Simulation summary

Sr4Bi2O (space group P21/m) by r²SCAN+rVV10 -> m<sub>e</sub>* 0.13 m_e
Fe<sub>3</sub>Ge<sub>2</sub>O<sub>8</sub> (space group P2<sub>1</sub>/c) by r²SCAN+U shifted to the HSE06 gap -> RI (long-wavelength limit) 2.07, ion-clamped dielectric constant 4.28, refractive index at 589 nm 2.00, zero-frequency electronic birefringence Δn(0) 0.072, birefringence value (Δn) at λ = 589 nm 0.388, E<sub>onset</sub> (direct absorption, α = 1/μm) 1.91 eV
LaMnCoGe<sub>2</sub> (space group I-4m2), (103) slab, Mn-terminated, with Ge beneath and, on the other side, Co-terminated, with Ge beneath by r²SCAN -> mean E<sub>surf</sub> 1.11 J m-2, mean direction-averaged surface stress (tensile positive) 0.4 N/m
Ca<sub>6</sub>ZrS<sub>8</sub> (space group Fm-3m), T = 300 K by r²SCAN -> frequency ω at which the normalized cumulative κ<sub>L</sub> reaches 50% 66 cm⁻¹, frequency ω at which the normalized cumulative κ<sub>L</sub> reaches 90% 187 cm⁻¹
Ac<sub>2</sub>NOCl (space group P3m1), neutral nitrogen interstitial (N<sub>i</sub>), cell size N<sub>atoms</sub> = 30 by PBEsol -> calculated largest eigenvalue gap in the neighborhood of the Fermi level 0.703 eV, calculated energy gap between occupied and unoccupied states 0.129 eV
LiNb2O5 (space group Cmcm) by r²SCAN -> volume per atom 12.5 Å3/atom
Na<sub>3</sub>TbDy<sub>2</sub>O<sub>6</sub> (space group C2/m) by r²SCAN -> hole effective mass along [010] 2.6 m_e, hole mass along the a-axis 2.6 m_e, out-of-plane hole effective mass (⊥ ab) 4.3 m_e
CsCo2P2 (space group I4/mmm), (100) surface, 5.5 Å film by PBEsol -> work function 3.64 eV
AgCuAl<sub>2</sub>Se<sub>4</sub> (space group Pmm2) by HSE06 -> energy relative to the I-42m ordering -0.821 meV/atom
HfTiSnC (space group P-3m1) by r²SCAN -> shortest Ti–C bond length 2.17 angstrom, shortest Hf–C bond length 2.26 angstrom, shortest Ti–Sn bond length 2.96 angstrom
Cr(SeO<sub>3</sub>)<sub>2</sub> (space group P2<sub>1</sub>/c) by r²SCAN+U -> band gap pressure coefficient 18.5 meV/GPa, calculated dE_g/d ln V -0.58 eV, calculated logarithmic volume derivative of the minimum direct bandgap -0.50 eV, slope of ln(magnetic moment) vs. ln(volume) 0.14, bulk modulus under hydrostatic loading 31.5 GPa
Ti<sub>3</sub>Nb<sub>2</sub>C<sub>3</sub>N<sub>2</sub> (space group P-3m1), (01-13) slab by r²SCAN -> work function 3.93 eV
tausonite (strontium titanate), substitutional copper on the strontium site (Cu<sub>Sr</sub>) by r²SCAN with HSE06 band edges (remark: The perfect crystal gains by a distortion that a defect or a carrier set off in another calculation, so it is probably unstable at 0 K, and these numbers are for the undistorted form) -> zero-phonon line for electron capture in charge state +1 1.99 eV, E<sub>rel</sub> (e⁻ capture at q = +1) 1.04 eV, average phonon energy ⟨ħω⟩ for electron trapping at a defect of charge +1 73 meV, lower bound on the Huang–Rhys factor S for electron capture in charge state +1 14.3, classical barrier height E<sub>b</sub> for radiationless electron capture at defect charge +1 0.21 eV, E<sub>em</sub> (radiative e⁻ capture, initial charge +1) 0.95 eV
Ga1.792Al0.208O3 (space group R-3c), random alloy by r²SCAN -> heat of mixing 4.1 meV/atom, Ω (regular solution model) 0.110 eV per shared site, ρ<sub>calc</sub> 6.23 g/cm3, unit-cell volume increase over the Vegard value 0.1 %
Co<sub>4</sub>Al<sub>3</sub>Si (space group Im-3m) by LDA -> net spin moment 0.11 μB/atom
half-Heusler TaIrGe by PBEsol -> volume per atom 17.7 Å3/atom
Hf2ZrPd3 (space group Cmmm) by r²SCAN -> volume per atom 18.4 Å3/atom
AgMnRhCl<sub>6</sub> (space group P-31c) by r²SCAN+U -> net spin moment 0.00 μB/atom
cobalt niobate (space group Pbcn) by r²SCAN+U -> formation energy -2.66 eV/atom
Ca<sub>2</sub>Pd<sub>2</sub>Zn (space group Immm) by HSE06 -> density of electronic states g(E) within roughly 0.2 eV on either side of the Fermi level 0.335 states/eV per atom
KPu<sub>2</sub>F<sub>11</sub> (space group Ibam) by r²SCAN+U -> abs(m<sub>spin</sub>) on Pu (SOC) 2.49 μ_B
Nb4C2SbS (space group P-6m2) by r²SCAN -> zz component of the C electric-field-gradient tensor in its principal axis system 0.37 ×10²¹ V/m², C quadrupolar asymmetry parameter η<sub>Q</sub> 0.00, zz component of the Sb electric-field-gradient tensor in its principal axis system -16.0 ×10²¹ V/m², Sb quadrupolar asymmetry parameter η<sub>Q</sub> 0.00, magnitude of the Sb quadrupole coupling constant 210 MHz, highest pure quadrupole resonance frequency of antimony 63.0 MHz
Ti4Ni4Ge7 (space group I4/mmm) by r²SCAN -> volume per atom 14.0 Å3/atom
platinum dioxide (space group P6<sub>3</sub>mc), substitutional vanadium on the platinum site, in equilibrium with the competing phases the host would decompose into by r²SCAN+rVV10 with HSE06 band edges -> charge-state +1 formation energy (E<sub>F</sub> at the VB maximum) 0.64 eV, charge-state 0 formation energy (E<sub>F</sub> at the VB maximum) 1.59 eV, charge-state -1 formation energy (E<sub>F</sub> at the VB maximum) 3.57 eV
Cu<sub>2</sub>Au<sub>2</sub>Zn (space group C2/m) by r²SCAN -> calculated VBM–CBM gap 0.00 eV
Sr<sub>2</sub>ScAuO<sub>6</sub> (space group Fm-3m) by SCAN -> formation energy -2.42 eV/atom
Hf2Mn (space group P-3m1) by r²SCAN -> zz component of the Hf electric-field-gradient tensor in its principal axis system -3.29 ×10²¹ V/m², Hf quadrupolar asymmetry parameter η<sub>Q</sub> 0.00, magnitude of the Hf quadrupole coupling constant 268 MHz, highest pure quadrupole resonance frequency of hafnium 57.5 MHz, zz component of the Mn electric-field-gradient tensor in its principal axis system 4.09 ×10²¹ V/m², Mn quadrupolar asymmetry parameter η<sub>Q</sub> 0.00
Ca2RhTiO6 (space group #14) by r²SCAN -> site-projected magnetic moment of Rh 0.48 μ_B
CrMoP2 (space group P-3m1), 3 + 3 superlattice by r²SCAN-L -> density of electronic states g(E) within roughly 0.4 eV on either side of the Fermi level 0.580 states/eV per atom
Rb2PbCl4F2 (space group C2/m) by r²SCAN+rVV10 -> average Rb Bader charge 0.89 e, average Pb Bader charge 2.02 e, average Cl Bader charge -0.59 e, average F Bader charge -0.72 e
Zr<sub>2</sub>NiSi<sub>2</sub> (space group C2/m) by r²SCAN -> average Zr Bader charge 1.44 e, average Ni Bader charge -0.84 e, average Si Bader charge -1.02 e
ferroelectric orthorhombic zirconia, zirconium interstitial (Zr<sub>i</sub>), under the most favorable growth conditions for the defect by r²SCAN with HSE06 band edges (remark: further charges may be stable) -> charge-state +4 formation energy (E<sub>F</sub> at the VB maximum) -9.30 eV, charge-state +3 formation energy (E<sub>F</sub> at the VB maximum) -6.01 eV, charge-state +2 formation energy (E<sub>F</sub> at the VB maximum) -2.47 eV, charge-state +1 formation energy (E<sub>F</sub> at the VB maximum) 1.04 eV, charge-state 0 formation energy (E<sub>F</sub> at the VB maximum) 4.93 eV